* Na2CaVO(PO4)2 (space group #62): r2SCAN+U electron effective mass along [010] 5.9 m₀, effective mass of electrons along the crystallographic c axis 46 m₀
* Be2(BO3)(OH)·H2O (space group Cc): r2SCAN+rVV10 effective mass of electrons along the crystallographic c axis 0.50 m₀, electron effective mass m* parallel to the reciprocal axis a* 0.56 m₀, electron effective mass along [010] 0.58 m₀
* Fe4O5F3 (space group P1): r2SCAN+U electron effective mass at 22° from the normal to the ac plane 1.2 m₀, effective mass of electrons at an angle of 27° to [11−1] 1.4 m₀, effective mass of electrons at an angle of 8° to [101] 8.0 m₀
* Y2Ag2Se3S (space group #8): r2SCAN effective mass mn* for electrons 3° away from the c axis 0.34 m₀, electron effective mass along [010] 0.41 m₀, me* at 3° from the (100) plane normal 0.71 m₀
* CsKAuH3 (space group P63/mmc): r2SCAN conduction-band effective mass parallel to the ab plane 1.6 m₀, effective mass of electrons along the crystallographic c axis 0.33 m₀
* CaSc2Te4 (space group Cmcm): r2SCAN+rVV10 electron effective mass along a 0.28 m₀, electron effective mass along [010] 1.0 m₀, effective mass of electrons along the crystallographic c axis 1.2 m₀
* K2Y2US6 (space group #12): r2SCAN+rVV10 conduction-band effective mass at 3° from the a axis 15 m₀, electron effective mass along [010] 27 m₀
* Li8Fe4O11 (space group #1): r2SCAN+U effective electron mass along a direction 8° from [010] 10 m₀, me* at 6° from the (100) plane normal 32 m₀
* layered Li2Ti3O7: r2SCAN electron effective mass along [010] 0.98 m₀, effective mass of electrons along the crystallographic c axis 7.5 m₀
* C7H7LaN2O8 (space group P-1): r2SCAN+rVV10 conduction-band effective mass at 3° from the a axis 2.8 m₀, conduction-band effective mass at 14° from the normal to the (001) plane 12 m₀, effective electron mass along a direction 17° from [010] 43 m₀
* C4H13N3NiO6V2 (space group #2): r2SCAN+rVV10 effective electron mass along a direction 12° from [010] 6.3 m₀, conduction-band effective mass at 4° from the a axis 30 m₀
* Fr3LaF6 (space group #12): r2SCAN me* at 6° from the (100) plane normal 0.41 m₀, electron effective mass along [010] 0.44 m₀, effective mass mn* for electrons 6° away from the c axis 0.50 m₀
* MgCdSnO4 (space group #74): r2SCAN effective mass of electrons along the crystallographic c axis 0.26 m₀, electron effective mass along [010] 0.27 m₀, electron effective mass along a 0.28 m₀
* BaZnMo2O8 (space group #164): r2SCAN conduction-band effective mass parallel to the ab plane 4.0 m₀, effective mass of electrons along the crystallographic c axis 20 m₀
* C13H13F3O2 (space group P-1): r2SCAN+rVV10 conduction-band effective mass at 19° from the a axis 14 m₀, effective mass of electrons at an angle of 4° to [1−10] 39 m₀
* Sr2PtN2 (space group #139): r2SCAN conduction-band effective mass parallel to the ab plane 4.6 m₀, effective mass of electrons along the crystallographic c axis 0.80 m₀